First-principles data

Rb3TaSe4 (rubidium tantalum selenide) (P-42_1c)
functional: PBE
unit cell volume: 609.4 Å³
number of formula units Z: 2

Bi3Al3Mo2Se13 (bismuth aluminum molybdenum selenide) (P312)
functional: HSE06+D3
unit cell volume: 1019 Å³
number of atoms in the cell: 42
volume per atom: 24.26 Å³